Computed values

## AgBi<sub>3</sub>O<sub>2</sub>(PO<sub>4</sub>)<sub>2</sub> (space group P1), carbon replacing oxygen, Wyckoff position 1a at (0.21, 0.51, 0.73), chemical potentials set by the host's decomposition phases
r2SCAN with HSE06 band edges results
remark: further charges may be stable
formation energy with Fermi level in mid gap: 10.33 eV

## CoBr<sub>2</sub> (space group P-3m1)
DFT-PBE results
static permittivity: 8.4

## LiGdCu2F8 (space group I222)
DFT-r2SCAN results
energy above hull: 19 meV/atom
cohesive energy: 4.60 eV/atom
density: 5.18 g/cm³

## DySBr (space group Pmmn)
r2SCAN+rVV10 results
shear modulus: 17.9 GPa
Young's modulus: 44.0 GPa
Poisson ratio: 0.22
density: 5.26 g/cm³
hydrostatic bulk modulus: 17.7 GPa
universal anisotropy index: 3.4
lab value: density 5.24 g/cm³ (FeOCl type, X-ray density)

## Sr<sub>2</sub>Ca(BO<sub>3</sub>)<sub>2</sub> (space group C2/m), conduction-band electrons
HSE06+SOC results
Seebeck coefficient at 300 K (doping 1e+18 per cm³): -424 μV/K
Seebeck coefficient at 300 K (doping 1e+19 per cm³): -232 μV/K
Seebeck coefficient at 300 K (doping 1e+20 per cm³): -79 μV/K

## Rb<sub>3</sub>GdSb<sub>2</sub>O<sub>6</sub> (space group P-3m1)
DFT-r2SCAN results
energy of formation: -2.13 eV per atom

## Ge<sub>7</sub>Si<sub>9</sub> (space group Pm), free holes
r2SCAN+SOC results
remark: The undoped crystal's own electrons and holes change the coefficient by 10 μV/K or more up to 10¹⁸ per cm³ at 600 K and up to 10¹⁹ at 900 K, and the second set's often at heavier doping and lower temperature too. Those values hang on the gap, and on giving electrons and holes the same relaxation time. r2SCAN usually makes a gap too narrow. HSE06 gives these bands a gap of 0.95 eV
highest power factor over relaxation time (with a coefficient of at least 100 microvolt per K, 300 K): 8.1 ×10¹⁰ W/(m K² s)

## HfZrO<sub>4</sub> (space group Pc), lanthanum replacing zirconium complexed with tantalum replacing hafnium, ordered mixed crystal
DFT-HSE06 results
remark: some electrons of La_Zr–Ta_Hf(-4) may be the host's own
net spin moment (charge -4): 0 μB

## Y3IrNi2Al3 (space group P-62m), (10-10) surface, 18.1 Å film
r2SCAN+rVV10 results
surface energy: 1.76 J/m²

## U<sub>5</sub>O<sub>12</sub>Cl (space group Pmma)
r2SCAN+U results
energy above hull: 0.0 meV/atom
density: 8.07 g/cm³

## Ti<sub>3</sub>Ge (space group I-4)
PBEsol+DMFT at 600 K with a fixed double counting results
magnetic ions' share of the states at the poorer edge of the gap by DMFT, taken as 0 if there is no gap or a wide band sets it: 0.00 %

## tetragonal BaNi2As2 (space group I4/mmm)
DFT-r2SCAN results
elastic constant (C11): 141 GPa
elastic constant (C12): 18.6 GPa
elastic constant (C13): 57.4 GPa
elastic constant (C33): 85.2 GPa
elastic constant (C44): 30.4 GPa
elastic constant (C66): 19.3 GPa

## Zn<sub>2</sub>SnGeAs<sub>4</sub> (space group I-4), conduction-band electrons
r2SCAN+SOC results
remark: The undoped crystal's own electrons and holes change the coefficient by 10 μV/K or more up to 10¹⁸ per cm³ at 900 K, and the second set's often at heavier doping and lower temperature too. Those values hang on the gap, and on giving electrons and holes the same relaxation time. r2SCAN usually makes a gap too narrow. HSE06 gives these bands a gap of 0.82 eV
highest power factor over relaxation time (with a coefficient of at least 100 microvolt per K, 300 K): 0.66 ×10¹⁰ W/(m K² s)

## Sr<sub>6</sub>TiO<sub>8</sub> (space group Fm-3m), lanthanum replacing strontium
r2SCAN with HSE06 band edges results
remark: further charges may be stable; Its formation energy is below zero at every Fermi level, so either the crystal takes up this defect in bulk, or a competing phase that would limit it isn't listed
zero phonon line (hole capture at charge 0): 3.63 eV
relaxation energy (hole capture at charge 0): 1.14 eV
mean phonon energy (hole capture at charge 0): 54 meV
lower bound on the Huang Rhys factor (hole capture at charge 0): 21.1
classical barrier to nonradiative capture (hole capture at charge 0): 1.35 eV
emission peak if radiative (hole capture at charge 0): 2.48 eV

## Hf<sub>2</sub>Ta<sub>3</sub>VC<sub>6</sub> (space group P3m1), neutral tantalum vacancy (site 2 of 3), supercell size: 48 atoms, reference: pure elements
DFT-HSE06 results
remark: doubtful: it includes the strain energy of another functional's geometry
defect formation energy: 5.90 eV

## CaZrN<sub>2</sub> (space group R-3m), neutral nitrogen vacancy, N-rich
DFT-r2SCAN results
defect formation energy: 3.14 eV

## SrPtP2 (space group P2/m)
DFT-r2SCAN results
elastic Debye temperature: 296.5 K

## Pd<sub>2</sub>Pt<sub>7</sub>CuSb<sub>2</sub> (space group Cmmm)
DFT-r2SCAN results
permittivity at 633 nm (ε1): -6.5
permittivity at 633 nm (ε2): 27

## Zr<sub>6</sub>PdSb (space group Pm-3)
rSCAN results
energy of formation: -0.43 eV per atom

## norsethite BaMg(CO<sub>3</sub>)<sub>2</sub> (space group R-3c)
DFT-r2SCAN results
electron Frohlich coupling: 5.50
hole Frohlich coupling: 9.49
mean longitudinal polar phonon: 41 meV

## Cs2PuO2Cl4 (space group C2/m)
r2SCAN+rVV10 results
mean electron mass: 16.00 electron masses

## ScSbO<sub>4</sub> (space group Cmmm), temperature: 300
DFT-r2SCAN results
lattice thermal conductivity along c at 300 K by the Boltzmann equation in r2SCAN: 52.42 W/(m K)
ratio of the lattice thermal conductivity to the linear expansion at 300 K in r2SCAN: 8.42 MW/m

## Co<sub>2</sub>RuGa(111) slab (space group Fm-3m)
DFT-r2SCAN results
surface energy: 2.30 J/m²

## Cs<sub>2</sub>MgFeH<sub>6</sub> (space group P-3m1)
SG4 results
volume: 16.0 Å³ per atom

## InGa<sub>7</sub>Sb<sub>8</sub> (space group F-43m)
r2SCAN+rVV10 shifted to the HSE06 gap results
direct absorption at 589 nm: 24 per μm
efficiency of an ideal solar cell 0.5 μm thick by direct absorption: 18.0 %

## MnCu<sub>3</sub>Au<sub>2</sub> (space group Fddd)
DFT-r2SCAN results
electrons per atom (filled shells, Mn 3d): 5.5
band centre from the Fermi level (filled shells, Mn 3d): -3.38 eV
electrons per atom (filled shells, Cu 3d): 9.8
band centre from the Fermi level (filled shells, Cu 3d): -2.76 eV
electrons per atom (filled shells, Au 5d): 9.7
band centre from the Fermi level (filled shells, Au 5d): -5.23 eV

## CsKIn2Pb2 (space group P4mm)
DFT-HSE06 results
remark: doubtful: it includes the strain energy of another functional's geometry
energy of formation: -0.24 eV per atom

## tetragonal K2UMoO6 (space group I4/mmm)
r2SCAN+U results
energy of formation: -2.59 eV per atom

## Sr2ScSbO6 (space group I4/m), +1.6% biaxial strain in the (110) plane
DFT-r2SCAN results
lowest optical phonon at the zone centre (negative if imaginary): -41.31 cm⁻¹
mean electronic relative permittivity: 3.911
long-wavelength refractive index (mean over directions): 1.978

## PON (space group I2<sub>1</sub>2<sub>1</sub>2<sub>1</sub>), temp. 600 K
DFT-r2SCAN results
cubic forces at classical thermal displacements percent of harmonic: 16
four phonon percent of heat carrying phonons scattering: 13
tunnelling percent of conductivity: 2

## CaLaPS (space group R3m)
r2SCAN+rVV10 and r2SCAN results
remark: signs depend on the cell's orientation
piezoelectric strain coefficient (d15): -1.8 pC/N
piezoelectric strain coefficient (d22): 0.7 pC/N
piezoelectric strain coefficient (d31): 0.7 pC/N
piezoelectric strain coefficient (d33): -0.7 pC/N

## beta-GeTe, 2 GPa
DFT-HSE06 results
remark: doubtful
theoretical band gap: 0.29 eV
lab value: GeTe (R3m) at ambient pressure: optical gap 0.8 eV (crystalline, approximate absorption edge, probably Burstein-shifted above the true gap)